DFT results

With r2SCAN meta-GGA, we obtain for InPt4Pr (F-43m) a nearest neighbours (Pt–Pt) of 2.70 Å, a nearest neighbours (Pr–Pt) of 3.18 Å and a nearest neighbours (Pt–In) of 3.18 Å.
Calculations on Mo2Ce2C3 (C2/m) with r2SCAN meta-GGA yield a nearest neighbours (Mo–C) of 2.04 Å and a nearest neighbours (Ce–C) of 2.46 Å.
Calculations on CaScAu2 (P4/mmm) with r2SCAN meta-GGA yield a nearest neighbours (Sc–Au) of 2.88 Å and a nearest neighbours (Ca–Au) of 3.19 Å.
Calculations on SnPdCoTi (I-4m2) with r2SCAN meta-GGA yield a nearest neighbours (Co–Sn) of 2.73 Å, a nearest neighbours (Ti–Co) of 2.73 Å and a nearest neighbours (Ti–Pd) of 2.73 Å.
With r2SCAN meta-GGA, we obtain for Au2Ti6ON (Fm-3m) a nearest neighbours (Ti–N) of 2.04 Å, a nearest neighbours (Ti–O) of 2.08 Å and a nearest neighbours (Ti–Au) of 2.91 Å.
Calculations on Ba4Sr2Ca3 (C2/m) with r2SCAN meta-GGA yield a nearest neighbours (Sr–Ca) of 4.03 Å and a nearest neighbours (Ba–Ca) of 4.08 Å.
Calculations on ZnRh4Y2Ge3 (P-4m2) with r2SCAN meta-GGA yield a nearest neighbours (Rh–Ge) of 2.40 Å, a nearest neighbours (Rh–Zn) of 2.48 Å and a nearest neighbours (Y–Rh) of 3.15 Å.
With r2SCAN meta-GGA, we obtain for RhMnCuSe4 (Imma) a nearest neighbours (Cu–Se) of 2.38 Å, a nearest neighbours (Rh–Se) of 2.50 Å and a nearest neighbours (Mn–Se) of 2.51 Å.
With r2SCAN meta-GGA, we obtain for Pd4Mn (I4/m) a nearest neighbours (Mn–Pd) of 2.75 Å and a nearest neighbours (Pd–Pd) of 2.75 Å.
Calculations on Hf2GeAs (P4/mmm) with r2SCAN meta-GGA yield a nearest neighbours (Hf–As) of 2.70 Å and a nearest neighbours (Hf–Ge) of 2.70 Å.
With r²SCAN+rVV10, we obtain for Ag(NO3)2 (C2/c) a nearest neighbours (N–O) of 1.21 Å and a nearest neighbours (Ag–O) of 2.16 Å.
With r2SCAN meta-GGA, we obtain for Mg3(BO3)2 (Pnnm) a nearest neighbours (B–O) of 1.37 Å and a nearest neighbours (Mg–O) of 2.05 Å.
With r2SCAN meta-GGA, we obtain for Pt4MnSr2Si3 (P-4m2) a nearest neighbours (Pt–Si) of 2.43 Å, a nearest neighbours (Mn–Pt) of 2.54 Å and a nearest neighbours (Sr–Pt) of 3.27 Å.
With r²SCAN+rVV10, we obtain for URb2As2Se6 (C2/m) a nearest neighbours (As–Se) of 2.39 Å, a nearest neighbours (U–Se) of 2.55 Å and a nearest neighbours (Rb–Se) of 3.42 Å.
Calculations on GaIrV6 (Pm-3) with r2SCAN meta-GGA yield a nearest neighbours (V–V) of 2.35 Å, a nearest neighbours (V–Ir) of 2.65 Å and a nearest neighbours (V–Ga) of 2.66 Å.
With r2SCAN meta-GGA, we obtain for CoFe (C2/m) a nearest neighbours (Fe–Co) of 2.44 Å.
Calculations on Hf3Pd12Zn (P4/mmm) with r2SCAN meta-GGA yield a nearest neighbours (Hf–Pd) of 2.74 Å, a nearest neighbours (Pd–Pd) of 2.77 Å and a nearest neighbours (Pd–Zn) of 2.77 Å.
Calculations on Pt4IrNi3 (I4/mmm) with r2SCAN meta-GGA yield a nearest neighbours (Ni–Pt) of 2.62 Å and a nearest neighbours (Ir–Pt) of 2.70 Å.
Calculations on AlMg4Sc3 (Immm) with r2SCAN meta-GGA yield a nearest neighbours (Sc–Al) of 2.89 Å and a nearest neighbours (Mg–Mg) of 3.03 Å.
With r²SCAN+rVV10, we obtain for C6H6CdN4 (P-1) a nearest neighbours (C–H) of 1.08 Å, a nearest neighbours (C–N) of 1.16 Å, a nearest neighbours (Cd–C) of 2.19 Å and a nearest neighbours (Cd–N) of 2.31 Å.
Calculations on Ni2LaCa2 (C2/c) with r2SCAN meta-GGA yield a nearest neighbours (Ni–Ni) of 2.40 Å, a nearest neighbours (La–Ni) of 2.84 Å and a nearest neighbours (Ca–Ni) of 2.87 Å.
With r2SCAN meta-GGA, we obtain for Gd2OS2 (P21/c) a nearest neighbours (Gd–O) of 2.28 Å and a nearest neighbours (Gd–S) of 2.78 Å.
Calculations on LiGaW2O8 (P2/c) with r2SCAN meta-GGA yield a nearest neighbours (W–O) of 1.73 Å, a nearest neighbours (Ga–O) of 1.91 Å and a nearest neighbours (Li–O) of 2.09 Å.
Calculations on Mg2Rh3Zn (Cmmm) with r2SCAN meta-GGA yield a nearest neighbours (Rh–Zn) of 2.59 Å and a nearest neighbours (Mg–Rh) of 2.64 Å.
Calculations on RuMn4V (C2) with r2SCAN meta-GGA yield a nearest neighbours (Mn–Mn) of 2.37 Å, a nearest neighbours (V–Mn) of 2.65 Å and a nearest neighbours (Mn–Ru) of 2.71 Å.
Calculations on PbRbPS4 (Pnma) with r²SCAN+rVV10 yield a nearest neighbours (P–S) of 2.03 Å, a nearest neighbours (Pb–S) of 2.91 Å and a nearest neighbours (Rb–S) of 3.36 Å.
With r2SCAN meta-GGA, we obtain for In4Rh2Ru (I4/mmm) a nearest neighbours (Rh–In) of 2.76 Å and a nearest neighbours (Ru–In) of 2.76 Å.
Calculations on Al12PdSc4 (Im-3m) with r2SCAN meta-GGA yield a nearest neighbours (Pd–Al) of 2.44 Å, a nearest neighbours (Al–Al) of 2.73 Å and a nearest neighbours (Sc–Al) of 2.96 Å.
Calculations on CaSr4Ba (P4/mmm) with r2SCAN meta-GGA yield a nearest neighbours (Sr–Ca) of 4.05 Å, a nearest neighbours (Sr–Sr) of 4.16 Å and a nearest neighbours (Ba–Sr) of 4.26 Å.
Calculations on AuCuV4C2 (P-6m2) with r2SCAN meta-GGA yield a nearest neighbours (V–C) of 2.00 Å, a nearest neighbours (V–Cu) of 2.66 Å and a nearest neighbours (V–Au) of 2.81 Å.
Calculations on ordered K0.5Na0.5Cl (R-3m) with r²SCAN+rVV10 yield a nearest neighbours (Na–Cl) of 2.84 Å and a nearest neighbours (K–Cl) of 3.07 Å.
With r2SCAN meta-GGA, we obtain for Cd2MgTl3F9 (P-3m1) a nearest neighbours (Mg–F) of 2.00 Å, a nearest neighbours (Cd–F) of 2.22 Å and a nearest neighbours (Tl–F) of 2.99 Å.